Simulation summary

Q: What does r2SCAN give for LiGd₂BeAl₂ (C2/m, no. 12)?
A: The ρ is 5.43 g cm⁻³, the decomposition energy (negative if stable) is 133 meV/atom, the atomization energy per atom is 3.65 eV per atom and the total DOS at the Fermi energy is 0.39 per eV per atom.